Calculated properties

We ran LAK on rhombohedral TiF3 (R-3c) and found that its magnetic moment is 1.0 μB per formula unit.
We ran DFT-r2SCAN on tricalcium silicate (Ca3SiO5) (I4/mcm) and found that its total magnetic moment is 0.00 μB per formula unit.
When GaRuO4 (Cmmm) is calculated with DFT-r2SCAN, the total magnetic moment is 0.00 μB/formula unit.
We ran r2SCAN+rVV10 on RbNaCdSe2 (I-4m2) and found that its net moment is 0.00 μB per formula unit.
We ran DFT-PBEsol on Fe2Ru9Cu (P4/mmm) (remark: another spin order may be lower) and found that its total magnetic moment is 1.03 μB/formula unit.
When NaAgPuI6 (P312) is calculated with r2SCAN+U, the magnetic moment per formula unit is 0.00 μB.
We ran AM05 on Ti4NbCo5 (P4/mmm) and found that its magnetic moment is 1.28 μB per formula unit.
We ran DFT-r2SCAN on Mg6GaPb2 (P-62m) and found that its magnetic moment is 0.00 μB per formula unit.
We ran DFT-r2SCAN on HfZr3Mn8 (P3m1) (remark: another spin order may be lower) and found that its total magnetic moment is 7.94 μB/formula unit.
We ran DFT-PBE on CoMo (P-6m2) and found that its magnetic moment per formula unit is 0.47 μB.
When Ca3O2 (Pmmn) is calculated with DFT-r2SCAN, the magnetic moment is 0.00 μB per formula unit.
When Fe7SnAl4 (P-3m1) is calculated with OFR2 (remark: another spin order may be lower), the magnetic moment is 13.22 μB per formula unit.